With r²SCAN, we obtain for tetragonal Ti₃Mo₂Au [#123] a resistivity times mean free path along worst axis of 15.8 ×10⁻¹⁶ Ω m². With r2SCAN shifted to the HSE06 gap, we obtain for Sm2SeO6 [P21/c] (remark: 4f levels left out) an onset of direct absorption at 1 per μm of 5.24 eV, a theoretical onset above band gap of 0.39 eV, an onset of direct absorption at 10 per μm of 5.54 eV, a direct absorption at 589 nm of 0.00 per μm and an efficiency of an ideal solar cell 0.5 μm thick by direct absorption of 0.0 %.